DFT results

With DFT (r2SCAN), we obtain for samarium(III) hydride (SmH3) (space group P-3c1) a 5d orbital population per Sm atom (occupied states) of 1.9, a centre of gravity of the occupied Sm 5d states with respect to the top of the valence band of -3.44 eV, a 1s orbital population per H atom (occupied states) of 1.2 and a centre of gravity of the occupied H 1s states with respect to the top of the valence band of -3.59 eV.
Calculations on NiSiY (space group Pnma) with DFT (r2SCAN) yield a B_0 of 116 GPa.
Calculations on the β-Al0.25In0.5Ga1.25O3/β-Al0.25In0.25Ga1.5O3 interface, (010) orientation, at the in-plane lattice constant of β-In0.5Ga1.5O3 with a dielectric-dependent hybrid+SOC yield a conduction band offset ΔE_c (positive if lower in the first layer) of 0.164 eV, a calculated bandgap of the first layer of 4.519 eV and a calculated bandgap of the second layer of 4.742 eV.
Calculations on Br2F6NbTl3 (space group P-3m1) with DFT (r2SCAN) yield an E_above_hull of 21 meV/atom, an atomization energy per atom of 4.09 eV atom⁻¹, a mass per unit volume of 5.97 g cm⁻³ and a ΔH_f (incl. SOC) of -2.326 eV atom⁻¹.
With r2SCAN+rVV10, we obtain for Ba2SiTe2S2 (space group P21/m) a B_0 of 32 GPa.
With r2SCAN+U, we obtain for Li4MnSbO6 (space group C2) a principal EFG component V_zz at the Mn site of 6.94 ×10²¹ V/m², a (V_xx − V_yy)/V_zz at the Mn site of 0.01, an abs(C_Q) for Mn of 55.4 MHz, a highest NQR transition frequency for Mn of 16.6 MHz, a principal EFG component V_zz at the Sb site of -5.93 ×10²¹ V/m² and a (V_xx − V_yy)/V_zz at the Sb site of 0.13.
With r2SCAN with HSE06 band edges, we obtain for antisite Sb on the Ca sublattice (SbCa) in weberite calcium pyroantimonate (site 4a at 0 0 0) (remark: further charges may be stable) a full width at half maximum of the emission band at room temperature for electron capture at charge +3 of 0.64 eV.
With DFT (r2SCAN), we obtain for AgF6NaRb (space group C2) an E_above_hull of 30 meV/atom, an atomization energy per atom of 3.06 eV atom⁻¹ and a mass per unit volume of 3.28 g cm⁻³.
With hybrid DFT (HSE06), we obtain for As3HSr5(0001) surface (space group P63/mcm) (half a layer of Sr2H termination above Sr3As3, from the bulk band edges) a surface ionisation energy of 2.35 eV.
Calculations on CCaSnY2 (space group P4/mmm) with DFT (r2SCAN) yield a B_0 of 75 GPa.
With DFT (r2SCAN), we obtain for AlVZr2 (space group P4/mmm) a Zr 4d projected DOS at the Fermi level (states/eV per Zr atom) of 0.67, a V 3d projected DOS at the Fermi level (states/eV per V atom) of 0.60 and an Al 3p projected DOS at the Fermi level (states/eV per Al atom) of 0.22.
With DFT-PBEsol, we obtain for GeReSr (space group P4/nmm) a lowest zone-center optical phonon frequency (negative if imaginary) of -101.6 cm-1.
With r2SCAN+SOC, we obtain for In2GaBSb4 (space group Pmm2) an atomic volume of 28.8 Å3/atom.
With r2SCAN+rVV10 with HSE06 band edges, we obtain for the GaN (10−10)–Ru (0001) interface an n-SBH of 1.45 eV. Experiment gives Ru on GaN a Schottky barrier for electrons of 1.04 eV (n-type, Pt/Ru bilayer contact, C-V).
Calculations on VNi6Ge (space group P4/mmm) with DFT (r2SCAN) (remark: metallic, and in good metals electrons carry most of the heat) yield a B/G ratio of 2.26, a P-wave velocity V_P of 6.29 km s⁻¹, a v_t of 3.32 km s⁻¹, a Debye-averaged speed of sound of 3.71 km s⁻¹, a Θ_D of 498 K and a glass limit of κ_lat of 1.5 W m⁻¹ K⁻¹.
Calculations on FrGdTe2 (space group R-3m) with r2SCAN+rVV10 yield an n-type DOS effective mass of 0.93 m_0, a N_c at room temperature of 2.3e+19 per cm³, a splitting between the lowest CB and the next like-spin CB of 0.20 eV, a m_h of 0.65 m_0, a m_h* (DOS) of 1.3 m_0 and an effective density of states at the valence band edge at room temperature of 3.6e+19 per cm³.
With DFT (r2SCAN), we obtain for In3Pd4Ti2 (space group C2/m) a B_0 of 123 GPa.
Calculations on Sr2SbH (space group P4/nmm) (at 300 K) with r2SCAN+rVV10 yield a size of cubic forces relative to harmonic forces in per cent for classical thermal motion of 18, a percentage share of four-phonon interactions in the scattering of heat-conducting phonons of 20 and a percent of lattice heat conduction due to interband phonon tunneling of 2.
With DFT (r2SCAN), we obtain for Hf2ScZr (space group R3m) an E_form of 0.06 eV atom⁻¹.
Calculations on BaCs3H9Mg2 (space group P-3m1) with r2SCAN shifted to the HSE06 gap yield a refractive index in the long-wavelength limit of 1.86, an ε_inf of 3.47, an index of refraction n for 589 nm light of 1.92, an optical birefringence (λ → ∞) of 0.000, a birefringence at 589 nm of 0.002 and an Abbe value of 20.
With r2SCAN+rVV10, we obtain for BrS4V (space group C2/c) a calculated band gap E_g of 0.00 eV.
Calculations on NbPSeTe3 (space group P-1) with r2SCAN+rVV10 (remark: the magnetic order is undecided) yield a net spin moment of 0.12 Bohr magnetons per atom.
Calculations on the InAs (110) (F-43m)/SrNb2O6 (010) (P21/c) interface with r2SCAN+rVV10 yield a work of separation of 0.30 J/m^2, a shortest nearest-neighbor distance across the interface of 1.86 angstrom and an interface dipole potential of 0.67 eV.
Calculations on SSe2Sr3 (space group Immm) with r2SCAN+rVV10 yield an E_above_hull of 7 meV/atom, an atomization energy per atom of 4.80 eV atom⁻¹ and a mass per unit volume of 4.27 g cm⁻³.